Computed values

* CuInSiTe4 (space group I-4, No. 82): r2SCAN+rVV10 first moment of the normalized copper partial phonon density of states 125 cm-1, first moment of the normalized indium partial phonon density of states 116 cm-1, first moment of the normalized silicon partial phonon density of states 315 cm-1, first moment of the normalized tellurium partial phonon density of states 107 cm-1